DFT results

compound & symmetry & case & functional & calculated minimum direct band gap [eV] \\
\hline
monoclinic KRbMg₃GeP₄ & P2 & uniaxial ε_[001] = +2.4%, ε⊥ = 0 & DFT (LDA) & 1.151 \\